Within r2SCAN+rVV10, tetragonal bismuth oxybromide [P4/nmm, #129] is found to have a rms displacement along one axis at 0 K (Bi) of 0.033 Å, a rms displacement along one axis at 0 K (O) of 0.056 Å and a rms displacement along one axis at 0 K (Br) of 0.047 Å.
CaCu6O8 [Fm-3m, #225] was studied in r²SCAN, where its rms displacement along one axis at 0 K (Ca) equals 0.043 Å, its rms displacement along one axis at 0 K (Cu) equals 0.039 Å and its rms displacement along one axis at 0 K (O) equals 0.053 Å.
Within r²SCAN, CsCl-type VFe is found to have a rms displacement along one axis at 0 K (V) of 0.040 Å and a rms displacement along one axis at 0 K (Fe) of 0.041 Å.
MgCd7O8 [P3m1] was studied in r²SCAN, where its rms displacement along one axis at 0 K (Mg) equals 0.052 Å, its rms displacement along one axis at 0 K (Cd) equals 0.043 Å and its rms displacement along one axis at 0 K (O) equals 0.059 Å.
Within r2SCAN+U, K2Mn3(HPO3)4 [R-3m, #166] is found to have a rms displacement along one axis at 0 K (K) of 0.060 Å, a rms displacement along one axis at 0 K (Mn) of 0.046 Å, a rms displacement along one axis at 0 K (H) of 0.130 Å, a rms displacement along one axis at 0 K (P) of 0.045 Å and a rms displacement along one axis at 0 K (O) of 0.064 Å.
Rb2CoF4 [I4/mmm, #139] was studied in r2SCAN+U, where its rms displacement along one axis at 0 K (Rb) equals 0.049 Å, its rms displacement along one axis at 0 K (Co) equals 0.042 Å and its rms displacement along one axis at 0 K (F) equals 0.068 Å.
Ra3TiS5 [I4/mcm] was studied in r2SCAN+rVV10, where its rms displacement along one axis at 0 K (Ra) equals 0.036 Å, its rms displacement along one axis at 0 K (Ti) equals 0.042 Å and its rms displacement along one axis at 0 K (S) equals 0.060 Å.
MgNiCoF6 [P-31c, #163] was studied in r2SCAN+U, where its rms displacement along one axis at 0 K (Mg) equals 0.050 Å, its rms displacement along one axis at 0 K (Ni) equals 0.040 Å, its rms displacement along one axis at 0 K (Co) equals 0.042 Å and its rms displacement along one axis at 0 K (F) equals 0.059 Å.
NiAuF [Pmn2_1, #31] was studied in r²SCAN, where its rms displacement along one axis at 0 K (Ni) equals 0.044 Å, its rms displacement along one axis at 0 K (Au) equals 0.034 Å and its rms displacement along one axis at 0 K (F) equals 0.063 Å.
Within r²SCAN, hexagonal Fe3Ge is found to have a rms displacement along one axis at 0 K (Fe) of 0.043 Å and a rms displacement along one axis at 0 K (Ge) of 0.039 Å.
Within r2SCAN+U, Ni3(AsO4)2 (nickel arsenate) [P-1, #2] is found to have a rms displacement along one axis at 0 K (Ni) of 0.042 Å, a rms displacement along one axis at 0 K (As) of 0.034 Å and a rms displacement along one axis at 0 K (O) of 0.055 Å.
rock salt rubidium hydride [Fm-3m, #225] was studied in r2SCAN+rVV10, where its rms displacement along one axis at 0 K (Rb) equals 0.059 Å and its rms displacement along one axis at 0 K (H) equals 0.174 Å.